First-principles data

a learned potential, harmonic, at constant volume, on a structure that the potential relaxed and DFT didn't gives Zn2GeSiN4 (space group Pc, No. 7) (element: Ge) a harmonic heat capacity at 298 K by a learned potential of 131.2 J/(mol K).
a learned potential, harmonic, at constant volume, on a structure that the potential relaxed and DFT didn't predicts that Ti3O (space group P6322, No. 182) has a harmonic heat capacity at 298 K by a learned potential of 82.0 J/(mol K).
a learned potential, harmonic, at constant volume, on a structure that the potential relaxed and DFT didn't gives KSrLaO3 (space group Imm2) a harmonic heat capacity at 298 K by a learned potential of 133.2 J/(mol K).
a learned potential, harmonic, at constant volume, on a structure that the potential relaxed and DFT didn't predicts that Ta2NiH2 (space group I4cm, No. 108) (element: H) has a harmonic heat capacity at 298 K by a learned potential of 76.5 J/(mol K).
a learned potential, harmonic, at constant volume, on a structure that the potential relaxed and DFT didn't gives Ca4SnW2O12 (space group R-3, No. 148) a harmonic heat capacity at 298 K by a learned potential of 363 J/(mol K).
a learned potential, harmonic, at constant volume, on a structure that the potential relaxed and DFT didn't gives NaBO2 (space group P21/c) a harmonic heat capacity at 298 K by a learned potential of 63.6 J/(mol K). Measurements on NaBO2 (R-3c) find a heat capacity of 65.9 J/(mol K) (298.15 K).
a learned potential, harmonic, at constant volume, on a structure that the potential relaxed and DFT didn't gives Nb6Sn2B (space group P-62m, No. 189) (element: Sn) a harmonic heat capacity at 298 K by a learned potential of 202.5 J/(mol K).
a learned potential, harmonic, at constant volume, on a structure that the potential relaxed and DFT didn't predicts that Ba(SCN)2 (barium thiocyanate) (space group C2/c, No. 15) has a harmonic heat capacity at 298 K by a learned potential of 131.6 J/(mol K).
a learned potential, harmonic, at constant volume, on a structure that the potential relaxed and DFT didn't predicts that LiLuO2 (space group I41/amd, No. 141) (element: Li) has a harmonic heat capacity at 298 K by a learned potential of 81.2 J/(mol K).
a learned potential, harmonic, at constant volume, on a structure that the potential relaxed and DFT didn't gives Na2SrSnS4 (space group Fmm2, No. 42) a harmonic heat capacity at 298 K by a learned potential of 184.8 J/(mol K).
a learned potential, harmonic, at constant volume, on a structure that the potential relaxed and DFT didn't predicts that NbReSi (space group P-62m, No. 189) has a harmonic heat capacity at 298 K by a learned potential of 66.0 J/(mol K).
a learned potential, harmonic, at constant volume, on a structure that the potential relaxed and DFT didn't predicts that Li2MnF4 (space group Aea2) has a harmonic heat capacity at 298 K by a learned potential of 142.8 J/(mol K).